Computed values

AlCuBaH$_6$ (F$\bar{4}$3m) was studied in PET-MAD-S 1.6 (machine-learned potential), where its unit cell volume (Z = 4) equals 421.7 Å³.
Within MS-B86bl, Sr$_2$GeO$_4$ (P2$_1$/m) is found to have a unit cell volume of 230.7 Å³ and a number of atoms in the cell of 14.
Within PBE+D3(BJ), In$_8$Te$_2$Se$_3$S$_3$ (P3m1) is found to have a unit cell volume of 470.9 Å³ and a number of formula units Z of 1.
Within rVV10, Sn$_3$WS$_3$Se$_5$ (P3m1) is found to have a unit-cell volume (12 atoms) of 293.3 Å³ and a volume per atom of 24.44 Å³.
SrSn2TeS2 (C2) was studied in AM05, where its unit-cell volume equals 333.1 Å³, its number of atoms in the cell equals 12 and its volume per atom equals 27.76 Å³.
Within r²SCAN+rVV10, AlAsSe3 (P21) is found to have a unit-cell volume (Z = 4) of 510.0 Å³ and a volume per atom of 25.50 Å³.
Within SevenNet-l3i5 (machine-learned potential), HfTiRuPtSb2 (Cc, no. 9) is found to have a unit-cell volume of 495.5 Å³ and a number of atoms in the cell of 24.
Within r²SCAN+D3(BJ)-ATM, GaV$_5$ (Cmmm) is found to have a volume of the unit cell (Z = 2) of 159.1 Å³.
InGaAs$_2$ (C2/m) was studied in PBE, where its unit-cell volume equals 173.2 Å³ and its number of formula units Z equals 2.
Os$_3$NiCa$_2$ (P6$_3$/mmc) was studied in r2SCAN, where its volume of the conventional unit cell equals 206.4 Å³, its number of formula units Z equals 2 and its volume per atom equals 17.20 Å³.
Within r²SCAN+rVV10, HfY$_2$Ca$_2$Si$_3$O$_{13}$ (P$\bar{1}$) is found to have a cell volume V (42 atoms) of 493.5 Å³ and a volume per atom of 11.75 Å³.
GeSiCSn (Pmm2) was studied in PBEsol, where its conventional cell volume equals 71.72 Å³ and its number of formula units Z equals 1.